Calculations on K2PbF4 [Pbam] with r2SCAN shifted to the HSE06 gap with spin–orbit coupling yield an optical absorption edge at 1 μm⁻¹ (direct transitions only) of 5.46 eV, a theoretical onset energy in excess of the band gap E_g of 0.68 eV, an optical absorption edge at 10 μm⁻¹ (direct transitions only) of 5.49 eV, an absorption coefficient at 589 nm from direct transitions of 0.00 per μm and a maximum theoretical PV efficiency for a 0.5-micrometer-thick absorber (direct absorption only) of 0.0 %.

Calculations on CsNaBr2 [P4/nmm] with r2SCAN+rVV10 shifted to the HSE06 gap yield an optical absorption edge at 1 μm⁻¹ (direct transitions only) of 5.45 eV, a theoretical onset energy in excess of the band gap E_g of 0.12 eV, an optical absorption edge at 10 μm⁻¹ (direct transitions only) of 6.36 eV, an absorption coefficient at 589 nm from direct transitions of 0.00 per μm and a maximum theoretical PV efficiency for a 0.5-micrometer-thick absorber (direct absorption only) of 0.0 %.

Calculations on C12H8Ag2N4 [C2/c] with r2SCAN+rVV10 shifted to the HSE06 gap yield an optical absorption edge at 1 μm⁻¹ (direct transitions only) of 3.45 eV, a theoretical onset energy in excess of the band gap E_g of 0.15 eV, an optical absorption edge at 10 μm⁻¹ (direct transitions only) of 3.46 eV, an absorption coefficient at 589 nm from direct transitions of 0.00 per μm and a maximum theoretical PV efficiency for a 0.5-micrometer-thick absorber (direct absorption only) of 1.4 %.

With r2SCAN+U shifted to the HSE06 gap, we obtain for NaCeMgCl6 [P-31c] an optical absorption edge at 1 μm⁻¹ (direct transitions only) of 6.22 eV, a theoretical onset energy in excess of the band gap E_g of 1.37 eV, an optical absorption edge at 10 μm⁻¹ (direct transitions only) of 7.70 eV, an absorption coefficient at 589 nm from direct transitions of 0.00 per μm and a maximum theoretical PV efficiency for a 0.5-micrometer-thick absorber (direct absorption only) of 0.0 %.

With r2SCAN shifted to the HSE06 gap, we obtain for CsN3S2O4 [P21/c] an optical absorption edge at 1 μm⁻¹ (direct transitions only) of 4.03 eV, a theoretical onset energy in excess of the band gap E_g of 0.06 eV, an optical absorption edge at 10 μm⁻¹ (direct transitions only) of 4.03 eV, an absorption coefficient at 589 nm from direct transitions of 0.00 per μm and a maximum theoretical PV efficiency for a 0.5-micrometer-thick absorber (direct absorption only) of 0.0 %.

Calculations on CsAg(NO3)2 [C2/m] with r2SCAN shifted to the HSE06 gap yield an optical absorption edge at 1 μm⁻¹ (direct transitions only) of 4.64 eV, a theoretical onset energy in excess of the band gap E_g of 0.15 eV, an absorption coefficient at 589 nm from direct transitions of 0.00 per μm and a maximum theoretical PV efficiency for a 0.5-micrometer-thick absorber (direct absorption only) of 0.0 %.

Calculations on MnP3O9 [Cc] with r2SCAN+U shifted to the HSE06 gap yield an optical absorption edge at 1 μm⁻¹ (direct transitions only) of 3.51 eV, a theoretical onset energy in excess of the band gap E_g of 0.03 eV, an optical absorption edge at 10 μm⁻¹ (direct transitions only) of 3.58 eV, an absorption coefficient at 589 nm from direct transitions of 0.00 per μm and a maximum theoretical PV efficiency for a 0.5-micrometer-thick absorber (direct absorption only) of 0.8 %.

With r2SCAN+rVV10 shifted to the HSE06 gap, we obtain for C14H16MgN2O12 [P-1] an optical absorption edge at 1 μm⁻¹ (direct transitions only) of 3.81 eV, a theoretical onset energy in excess of the band gap E_g of 0.05 eV, an optical absorption edge at 10 μm⁻¹ (direct transitions only) of 3.99 eV, an absorption coefficient at 589 nm from direct transitions of 0.00 per μm and a maximum theoretical PV efficiency for a 0.5-micrometer-thick absorber (direct absorption only) of 0.2 %.

Calculations on Rb3KSb2O5 [Cm] with r2SCAN shifted to the HSE06 gap yield an optical absorption edge at 1 μm⁻¹ (direct transitions only) of 4.09 eV, a theoretical onset energy in excess of the band gap E_g of 0.02 eV, an optical absorption edge at 10 μm⁻¹ (direct transitions only) of 4.24 eV, an absorption coefficient at 589 nm from direct transitions of 0.00 per μm and a maximum theoretical PV efficiency for a 0.5-micrometer-thick absorber (direct absorption only) of 0.0 %.

Calculations on LiZn(CO3)(OH) [Pmn21] with r2SCAN shifted to the HSE06 gap yield an optical absorption edge at 1 μm⁻¹ (direct transitions only) of 6.69 eV, a theoretical onset energy in excess of the band gap E_g of 0.77 eV, an optical absorption edge at 10 μm⁻¹ (direct transitions only) of 7.55 eV, an absorption coefficient at 589 nm from direct transitions of 0.00 per μm and a maximum theoretical PV efficiency for a 0.5-micrometer-thick absorber (direct absorption only) of 0.0 %.

Calculations on LaGaO3 [I4/mcm] with r2SCAN shifted to the HSE06 gap yield an optical absorption edge at 1 μm⁻¹ (direct transitions only) of 5.40 eV, a theoretical onset energy in excess of the band gap E_g of 0.52 eV, an optical absorption edge at 10 μm⁻¹ (direct transitions only) of 6.00 eV, an absorption coefficient at 589 nm from direct transitions of 0.00 per μm and a maximum theoretical PV efficiency for a 0.5-micrometer-thick absorber (direct absorption only) of 0.0 %.

Calculations on BaSr2Hf2O7 [I4/mmm] with r2SCAN shifted to the HSE06 gap yield an optical absorption edge at 1 μm⁻¹ (direct transitions only) of 5.87 eV, a theoretical onset energy in excess of the band gap E_g of 0.71 eV, an optical absorption edge at 10 μm⁻¹ (direct transitions only) of 6.15 eV, an absorption coefficient at 589 nm from direct transitions of 0.00 per μm and a maximum theoretical PV efficiency for a 0.5-micrometer-thick absorber (direct absorption only) of 0.0 %.

With r2SCAN+U shifted to the HSE06 gap, we obtain for Ni2SiO4 olivine an optical absorption edge at 1 μm⁻¹ (direct transitions only) of 5.31 eV, a theoretical onset energy in excess of the band gap E_g of 0.19 eV, an optical absorption edge at 10 μm⁻¹ (direct transitions only) of 5.56 eV, an absorption coefficient at 589 nm from direct transitions of 0.00 per μm and a maximum theoretical PV efficiency for a 0.5-micrometer-thick absorber (direct absorption only) of 0.0 %.

Calculations on FrNdZnSe3 [Cmcm] with r2SCAN+rVV10 shifted to the HSE06 gap (remark: 4f levels left out) yield an optical absorption edge at 1 μm⁻¹ (direct transitions only) of 3.02 eV, a theoretical onset energy in excess of the band gap E_g of 0.16 eV, an optical absorption edge at 10 μm⁻¹ (direct transitions only) of 3.48 eV, an absorption coefficient at 589 nm from direct transitions of 0.00 per μm and a maximum theoretical PV efficiency for a 0.5-micrometer-thick absorber (direct absorption only) of 4.3 %.

Calculations on RbAgNpCl6 [P-31c] with r2SCAN+rVV10 shifted to the HSE06 gap yield an optical absorption edge at 1 μm⁻¹ (direct transitions only) of 2.92 eV, a theoretical onset energy in excess of the band gap E_g of 0.05 eV, an optical absorption edge at 10 μm⁻¹ (direct transitions only) of 4.15 eV, an absorption coefficient at 589 nm from direct transitions of 0.00 per μm and a maximum theoretical PV efficiency for a 0.5-micrometer-thick absorber (direct absorption only) of 4.4 %.

With r2SCAN+rVV10 shifted to the HSE06 gap, we obtain for Rb3ThCl7 [Cm] an optical absorption edge at 1 μm⁻¹ (direct transitions only) of 5.88 eV, a theoretical onset energy in excess of the band gap E_g of 0.09 eV, an optical absorption edge at 10 μm⁻¹ (direct transitions only) of 6.39 eV, an absorption coefficient at 589 nm from direct transitions of 0.00 per μm and a maximum theoretical PV efficiency for a 0.5-micrometer-thick absorber (direct absorption only) of 0.0 %.